Simulation summary

* Cu2HgSnSeTe3 (Cm): N12 unit cell volume 456.7 Å³, number of formula units Z 2
* SnGe₄Se₅ (Pnma, No. 62): r²SCAN+rVV10 volume of the conventional unit cell 975.2 Å³, number of formula units Z 4, volume per atom 24.38 Å³
* Ca₅MgSe₆ (Cm, No. 8): MACE-MPA-0 (machine-learned potential) cell volume V 829.4 Å³, number of formula units Z 2, volume per atom 34.56 Å³
* NiCuAl₃ (P2/m, No. 10): DFT (r2SCAN) cell volume V (Z = 2) 139.8 Å³